Formula  Space group  Case  Method  Remark  Result
Hf₂V₃Pt  #166  uniaxial strain ε = +1.5% along [0001]  HSE06 hybrid DFT  -  frequency of the lowest Γ-point optical mode (negative values denote imaginary frequencies) 105.1 cm^-1
Sr₂Ag₂NiO₂Se₂  #139  -  r2SCAN meta-GGA  -  conduction-band effective mass parallel to the ab plane 0.73 m_e; m_e*[001] 0.27 m_e
Sr2AuSb  Fm-3m  -  r2SCAN+rVV10  -  average phonon frequency of the Sr atoms 101 cm^-1; average phonon frequency of the Au atoms 36 cm^-1; average phonon frequency of the Sb atoms 94 cm^-1
thenardite-type cadmium orthosilicate  -  at 300 kelvin  r2SCAN meta-GGA  -  phonon frequency at which cumulative κ_lat reaches 50% of the total 50 cm^-1; phonon frequency at which cumulative κ_lat reaches 90% of the total 164 cm^-1
K₂OsO₂Br₃Cl  #42  -  DFT (PBEsol)  doubtful  direction-averaged hole mass m_h (harmonic mean) 1.958 m_e
SrN₆(011) covered by Au(110)  -  -  r2SCAN+rVV10 with HSE06 band edges  this method failed a lab check: a barrier's change between two metals on one substrate  electron barrier height 1.99 eV; hole barrier height 2.93 eV
AuInGeO₄  #82  using the AgInGeO₄ cell parameters  DFT (PBEsol)  -  frequency of the lowest Γ-point optical mode (negative values denote imaginary frequencies) -82.54 cm^-1
KNa2TlI4  P2/m  -  r2SCAN + spin-orbit coupling  -  valence-band spin splitting 0.00 meV; k-linear spin-splitting coefficient of the valence band 0.00 eV Å; spin splitting of the conduction band 0.00 meV; spin-splitting parameter α of the conduction band 0.00 eV Å
MgMo₂O₂(PO₄)₂  #1  -  r2SCAN+U and HSE06  signs depend on the cell's orientation  piezoelectric tensor component e31 -0.21 C m⁻²; piezoelectric tensor component e32 -0.15 C m⁻²; piezoelectric tensor component e33 0.28 C m⁻²; piezoelectric tensor component e34 -0.29 C m⁻²; piezoelectric tensor component e35 0.00 C m⁻²; piezoelectric tensor component e36 -0.11 C m⁻²
Ti₃SSe₅  #8  using the Sn₃SSe₅ cell parameters  HSE06+D3(BJ)  -  calculated energy band gap 0.82 eV
Hf₂Ta₃WC₆  #164  -  DFT (PBEsol)  -  elastic stiffness constant C33 563.7 GPa; elastic stiffness constant C44 261.6 GPa; Poisson's ratio (Hill) 0.219; polycrystalline longitudinal sound velocity 6.546 km/s; isotropic aggregate V_S 3.928 km/s; θ_D^el 578.3 K
Cu₅P₂  #72  spin-restricted  r2SCAN+rVV10  -  density 7.36 g/cc; cohesive energy per atom 4.00 eV per atom; total density of states (TDOS) at E_F 0.258 per eV per atom
Ga₆Te₅Se  #8  2D form, layer number N = 1  rVV10  -  cleavage energy 0.34 J m⁻²
Sc₂O₂S(0001)/RbHoSe₂(0001)  -  -  r2SCAN+rVV10 with HSE06 band edges  4f levels left out  hole barrier from Sc₂O₂S into RbHoSe₂ -2.86 eV; electron barrier from RbHoSe₂ into Sc₂O₂S -2.19 eV
Y₄O₄S₃  #38  at 300 kelvin  r2SCAN meta-GGA  -  third- to second-order force ratio F_3/F_2 in percent at classical thermal displacements 15; percentage contribution of four-phonon processes to the scattering of heat-carrying phonons 6; off-diagonal contribution to lattice thermal conductivity in percent 4
RbHoSe₂(0001)/CuInSe₂(110)  -  -  r2SCAN+rVV10 with HSE06 band edges  4f levels left out  hole barrier from RbHoSe₂ into CuInSe₂ 1.06 eV; electron barrier from CuInSe₂ into RbHoSe₂ 2.89 eV
CdSnBr₆  #143  -  HSE03  doubtful: it includes the strain energy of another functional's geometry  energy per atom referenced to the R3̄ atomic arrangement 18.43 meV per atom
calciborite (CaB2O4)  Pccn  -  r2SCAN meta-GGA  -  calcium electric field gradient (V_zz) -2.04 ×10²¹ V/m²; EFG asymmetry (Ca) 0.23; magnitude of C_Q(Ca) 2.01 MHz; max. NQR freq. (Ca) 0.429 MHz
ZnAuO₂  #166  -  r2SCAN meta-GGA  -  zinc electric field gradient (V_zz) 1.03 ×10²¹ V/m²; EFG asymmetry (Zn) 0.00; magnitude of C_Q(Zn) 3.03 MHz; max. NQR freq. (Zn) 0.910 MHz; oxygen electric field gradient (V_zz) 8.04 ×10²¹ V/m²; EFG asymmetry (O) 0.00
NbRuN  #129  -  r2SCAN+rVV10  -  N(E) within ~0.2 eV of E_F 0.660 states/eV per atom
TmRuGa₃  #221  -  r2SCAN meta-GGA  -  average Bader volume per Tm atom 14.7 Å^3; average Bader volume per Ru atom 19.6 Å^3; average Bader volume per Ga atom 16.8 Å^3
monoclinic gallium oxide  -  Hf(Ga)–Hf(Ga) complex  HSE06 hybrid DFT  -  total magnetization for charge state q = +2 0 μB
MgBeGe₂As₄  #82  -  r2SCAN, on the structure from B3LYP, of the electrons alone, at long wavelengths  -  n_r2SCAN 3.406; Δn (r2SCAN) 0.087
Y₂O₃ (yttrium oxide)  #11  -  r2SCAN meta-GGA  -  n(Y 4d) per atom summed over filled states 1.2; centre of gravity of the occupied Y 4d states with respect to the top of the valence band -2.33 eV; n(O 2p) per atom summed over filled states 4.9; centre of gravity of the occupied O 2p states with respect to the top of the valence band -1.75 eV